r2SCAN+rVV10 run on amorphous hafnium aluminum titanium oxide (Hf₀.₆₉Al₀.₁₈Ti₀.₁₃O₁.₉₁) (remark: a learned potential made the glass) finished: density = 7.97 g/cm³
r2SCAN+rVV10 run on K2PdBr4Cl2 (C2/m) finished: density = 3.83 g/cm³
r2SCAN+rVV10 run on monoclinic TaVC (P2/m) finished: density = 11.03 g/cm³, energy above competing phases = 34 meV/atom, cohesive energy = 7.61 eV/atom, states at Fermi level = 0.33 per eV per atom
DFT-PBEsol run on cubic Ta₃VC₄ (Pm3̄m) finished: density = 12.68 g/cm³, energy above competing phases = 51 meV/atom, states at Fermi level = 0.42 per eV per atom
DFT (r2SCAN) run on L10 CoPt (P4/mmm) finished: density = 15.79 g/cm³, energy above competing phases = 3 meV/atom, cohesive energy = 5.34 eV/atom, states at Fermi level = 0.70 per eV per atom; vs experiment: CoPt (phase not stated): density = 15.74 g/cm³ (annealed, partially ordered)
r2SCAN+rVV10 run on tetragonal CsTi₂W₅Bi (P4/nmm) finished: density = 11.38 g/cm³, energy above competing phases = 92 meV/atom, cohesive energy = 6.23 eV/atom, states at Fermi level = 0.53 per eV per atom
r2SCAN+rVV10 run on amorphous tin zinc tungsten oxide (Sn₀.₆₇Zn₀.₂₆W₀.₀₇O₁.₈₁) (remark: a learned potential made the glass) finished: density = 6.36 g/cm³
DFT (r2SCAN) run on monoclinic ordered W₁.₅Mo₀.₅TaAl (Pm) finished: density = 13.86 g/cm³, mean distance to the nearest neighbour = 2.583 Å, lattice constant a = 5.002 Å, lattice constant b = 5.050 Å, lattice constant c = 5.044 Å, β of the conventional cell = 90.07 °